| Compound | Symmetry | Case | Functional | Remark | Formation energy [eV/atom] | experiment |
|---|---|---|---|---|---|---|
| B1 Br6 Zr4 | Pbam | - | r²SCAN+rVV10 | - | -1.46 | - |
| ordered Ba0.5Sr0.5O4 | P2/m | 2 + 2 superlattice | DFT (LDA) | doubtful: it includes the strain energy of another functional's geometry | -1.41 | - |
| MoNbPd4 | Pmmm | - | r²SCAN+SOC | - | -0.26 | - |
| bixbyite lanthana | - | - | PBE+D3 | - | -3.47 | La2O3 (A-type, P-3m1): formation enthalpy -1793.7 kJ/mol (298 K) |
| Cs2 Ge1 O12 Te3 | R-3m | - | DFT-r2SCAN | - | -1.43 | - |
| Fe7Pt2Pd5 | P4/mmm | - | DFT-r2SCAN | doubtful: it includes the strain energy of another functional's geometry | -0.18 | - |
| Au2 Ca2 F2 Se1 Te1 | P4mm | - | DFT-HSE06 | - | -1.93 | - |
| H6 Ir1 K2 Rb1 | Fm-3m | - | DFT-PBEsol | - | -0.39 | - |
| Ag2 Pt1 | I4/mmm | - | DFT-PBEsol | - | 0.01 | - |
| Cl6 Cs2 Ge1 Zn1 | Fm-3m | - | r²SCAN+rVV10 | - | -1.70 | - |
| TiTa3N6 | Cmcm | - | DFT-r2SCAN | - | -1.21 | - |
| Ir3 Ni1 Si2 | P-4m2 | - | DFT-r2SCAN | - | -0.54 | - |
| KSi2P3 | C2/c | - | DFT-PBE | - | -0.37 | - |
| Mg5 Rh4 Y9 | P4/mmm | - | DFT-r2SCAN | - | -0.49 | - |
| Cd4 Cs1 O2 Rb3 Se4 | P1 | - | rSCAN | doubtful: it includes the strain energy of another functional's geometry | -1.16 | - |
| ZrMoRu | I4mm | - | r²SCAN+SOC | - | -0.10 | - |